DFT results

Formula & Space group & Theory & Remark & Result \\
\hline
orthorhombic titanium(IV) oxide & #62 & Buckingham (force field) & doubtful: it relaxed to a cell whose proportions differ from the given one's by over 8% & cell volume V (Z = 4) 206.4 Å³ \\
monoclinic ordered Sn$_{0.25}$Si$_{0.75}$ & #8 & GFN1-xTB (tight binding) & - & unit cell volume 385.4 Å³; number of atoms in the cell 16 \\
orthorhombic AuSc$_{6}$S$_{4}$ & #63 & r²SCAN & - & unit-cell volume (Z = 4) 832.5 Å³ \\
monoclinic FeScSe$_{3}$ & #12 & r2SCAN+rVV10 & - & unit cell volume 485.8 Å³; number of atoms in the cell 20; volume per atom 24.29 Å³ \\